DFT results

[r2SCAN with spin–orbit coupling] monoclinic Ga2InSb3 (Cc), holes in the valence band (remark: The undoped crystal's own electrons and holes change the coefficient by 10 μV/K or more up to 10¹⁸ per cm³ at 300 K, up to 10¹⁹ at 600 K and up to 10¹⁹ at 900 K, and the second set's often at heavier doping and lower temperature too. Those values, of which some even have their sign reversed, hang on the gap, and on giving electrons and holes the same relaxation time. r2SCAN usually makes a gap too narrow. HSE06 gives these bands a gap of 0.40 eV): max. power factor/τ (T = 300 K) = 4.0 ×10¹⁰ W/(m K² s), max. power factor/τ (T = 600 K) = 13 ×10¹⁰ W/(m K² s), max. power factor/τ (T = 900 K) = 26 ×10¹⁰ W/(m K² s)
[r2SCAN with spin–orbit coupling] cubic BZO (Pm-3m), free carriers (electrons): max. power factor/τ (T = 300 K) = 13 ×10¹⁰ W/(m K² s), max. power factor/τ (T = 600 K) = 42 ×10¹⁰ W/(m K² s), max. power factor/τ (T = 900 K) = 80 ×10¹⁰ W/(m K² s)
[HSE06 with spin–orbit coupling] orthorhombic BaTeS3 (Pnma), holes in the valence band: max. power factor/τ (T = 300 K) = 13 ×10¹⁰ W/(m K² s), max. power factor/τ (T = 600 K) = 26 ×10¹⁰ W/(m K² s), max. power factor/τ (T = 900 K) = 34 ×10¹⁰ W/(m K² s)
[r2SCAN with spin–orbit coupling] rhombohedral RhInBa3O6 (R-3c), holes in the valence band: max. power factor/τ (T = 300 K) = 14 ×10¹⁰ W/(m K² s), max. power factor/τ (T = 600 K) = 16 ×10¹⁰ W/(m K² s), max. power factor/τ (T = 900 K) = 16 ×10¹⁰ W/(m K² s)